Simulation summary

With r2SCAN+rVV10 with HSE06 band edges, we obtain for the cubic ZrO2(110)/M'-type GdTaO4(001) heterojunction (remark: 4f levels left out) a valence offset (film less substrate) of 0.775 eV and a conduction offset (film less substrate) of 0.168 eV.
Calculations on the hexagonal ZnO(10-10)/cubic ZrO2(111) heterojunction with r2SCAN+rVV10 with HSE06 band edges yield a valence offset (film less substrate) of 0.43 eV and a conduction offset (film less substrate) of -2.04 eV.
With r2SCAN+rVV10 with HSE06 band edges, we obtain for the cubic Na2S(111)/cubic SrTiO3(100) heterojunction a valence offset (film less substrate) of 1.14 eV and a conduction offset (film less substrate) of 1.39 eV.
Calculations on Pm-3m ScF3(100) on I-42m Cu2HgGeS4(001) with r2SCAN+rVV10 with HSE06 band edges yield a valence offset (film less substrate) of -6.45 eV and a conduction offset (film less substrate) of 1.26 eV.
With r2SCAN+rVV10 with HSE06 band edges, we obtain for the antifluorite Na2O(110)/orthorhombic MgGeN2(010) heterojunction a valence offset (film less substrate) of -0.65 eV and a conduction offset (film less substrate) of -1.22 eV.
Calculations on the cubic CaTe(100)/monoclinic TiS3(001) heterojunction with r2SCAN+rVV10 with HSE06 band edges yield a valence offset (film less substrate) of 1.02 eV and a conduction offset (film less substrate) of 1.96 eV.
With r2SCAN+rVV10 with HSE06 band edges, we obtain for the rhombohedral La4Ti3O12(0001)/orthorhombic NdBO3(011) heterojunction (remark: 4f levels left out) a valence offset (film less substrate) of -0.11 eV and a conduction offset (film less substrate) of -2.03 eV.
Calculations on the orthorhombic Bi2TeO5(100)/cubic SiGe(110) heterojunction with r2SCAN+rVV10 with HSE06 band edges yield a valence offset (film less substrate) of -1.91 eV and a conduction offset (film less substrate) of 0.171 eV.
With r2SCAN+rVV10 with HSE06 band edges, we obtain for the cubic Cs2TeBr6(111)/cubic AlP(111)A heterojunction a valence offset (film less substrate) of -1.81 eV and a conduction offset (film less substrate) of -1.64 eV.